{"formula": "CdIn4Sb4S", "sg": "Cm", "xc": "r²SCAN+rVV10", "unit cell volume [Å³]": 652.4, "number of atoms in the cell": 20}
{"formula": "ZrVRu2", "sg": "P4/mmm", "xc": "r²SCAN+SOC", "volume of the unit cell [Å³]": 61.34, "number of formula units Z": 1, "volume per atom [Å³]": 15.33}
{"formula": "Hf4Be2GeSiTe2", "sg": "Imm2", "xc": "r²SCAN+rVV10", "cell volume [Å³]": 379.6, "number of formula units Z": 2}
{"formula": "monoclinic HfSSe", "sg": "No. 11", "xc": "r²SCAN+rVV10", "unit cell volume (Z = 2) [Å³]": 143.8, "volume per atom [Å³]": 23.97}
{"formula": "trigonal YTiTaO6", "sg": "No. 163", "xc": "SOGGA11", "cell volume V [Å³]": 233.2, "number of atoms in the cell": 18}
{"formula": "monoclinic HgZn2O3", "sg": "No. 8", "xc": "SevenNet-l3i5 (machine-learned potential)", "volume of the unit cell [Å³]": 342.4, "number of atoms in the cell": 24, "volume per atom [Å³]": 14.27}
{"formula": "tetragonal PtHg2", "sg": "No. 123", "xc": "vdW-DF3-opt2", "unit cell volume (Z = 1) [Å³]": 67.26}
{"formula": "GaAl4", "sg": "R-3m", "xc": "r²SCAN", "volume of the unit cell (hexagonal axes) [Å³]": 486.9, "number of formula units Z": 6}
{"formula": "antiperovskite Li3SeH", "xc": "GGA-PBEsol", "volume of the conventional unit cell (5 atoms) [Å³]": 59.31}
{"formula": "monoclinic SbB3O6", "sg": "No. 5", "xc": "PET-OMAD-S (machine-learned potential)", "unit cell volume (20 atoms) [Å³]": 224.5}
{"formula": "monoclinic Cd2ZnSeTe2", "sg": "No. 8", "xc": "Stillinger-Weber (force field)", "unit-cell volume (12 atoms) [Å³]": 358.5, "volume per atom [Å³]": 29.88}
{"formula": "rock-salt CdTe", "sg": "Fm-3m", "xc": "GGA-PBE", "volume of the conventional unit cell (Z = 4) [Å³]": 230.2}
{"formula": "ZnSnSb2", "sg": "R3m", "xc": "GGA-PBEsol", "volume of the conventional unit cell (hexagonal axes, 12 atoms) [Å³]": 371.0, "volume per atom [Å³]": 30.91}
{"formula": "tetragonal BaAu3In4", "sg": "No. 123", "xc": "r²SCAN", "volume of the unit cell [Å³]": 201.9, "number of formula units Z": 1}
{"formula": "tetragonal Rb4SrZr8W52Bi8", "sg": "No. 123", "xc": "GGA-PBEsol", "unit cell volume (73 atoms) [Å³]": 1620, "volume per atom [Å³]": 22.19}
{"formula": "tetragonal Fe5NiGa2", "sg": "No. 139", "xc": "GGA-PBEsol", "unit cell volume (Z = 2) [Å³]": 184.8}